Simulation summary

- Al3PtU2 (P63/mmc): r²SCAN volume-specific absorption cross-section σ_abs/V of a small sphere in H₂O (400–700 nm) 14 μm²/μm³, volume-specific absorption cross-section σ_abs/V of a small sphere in H₂O (700–1350 nm) 4.0 μm²/μm³
- Ni3Ca2Sr2C5 (C2/m): r²SCAN volume-specific absorption cross-section σ_abs/V of a small sphere in H₂O (400–700 nm) 19 μm²/μm³, volume-specific absorption cross-section σ_abs/V of a small sphere in H₂O (700–1350 nm) 6.8 μm²/μm³
- ZnPtRhTi (I-4m2): r²SCAN volume-specific absorption cross-section σ_abs/V of a small sphere in H₂O (400–700 nm) 10 μm²/μm³, volume-specific absorption cross-section σ_abs/V of a small sphere in H₂O (700–1350 nm) 4.4 μm²/μm³
- AgPtLa (Cmcm): r²SCAN volume-specific absorption cross-section σ_abs/V of a small sphere in H₂O (400–700 nm) 17 μm²/μm³, volume-specific absorption cross-section σ_abs/V of a small sphere in H₂O (700–1350 nm) 7.3 μm²/μm³